- BiSnMn6 [P-6m2]: PBE (remark: another spin order may be lower) magnetic moment per formula unit 10.37 μB
- CrFe3Li4O8 [P-4m2]: r²SCAN+U magnetic moment per formula unit 0.00 μB